{"formula": "orthorhombic DyThNi₄", "sg": "Pmmm", "xc": "r2SCAN, from the optical spectrum", "Drude plasma frequency [eV]": 3.14}
{"formula": "Ba3O", "sg": "P63/mcm", "xc": "r2SCAN, from the optical spectrum", "Drude plasma frequency [eV]": 2.17}
{"formula": "rhombohedral LiTi₆N₇", "sg": "R-3", "xc": "r2SCAN, from the optical spectrum", "Drude plasma frequency [eV]": 4.63}
{"formula": "CsCl-type indium monotelluride", "xc": "r2SCAN+rVV10, from the optical spectrum", "Drude plasma frequency [eV]": 6.50}
{"formula": "monoclinic Sc₂ZrN₃", "sg": "C2/m", "xc": "r2SCAN, from the optical spectrum", "Drude plasma frequency [eV]": 5.63}
{"formula": "La4SiO2", "sg": "R-3m", "xc": "r2SCAN+rVV10, from the optical spectrum", "Drude plasma frequency [eV]": 2.77}